With MACE-MPA-0 (machine-learned potential), we obtain for BaSiP2O8 in C2/m (under biaxial strain of -2.4% in the (001) plane, other dimensions fixed) an energy relative to the unstrained structure of 13.53 meV atom⁻¹ and an average in-plane stress (tensile positive) of -7.271 GPa.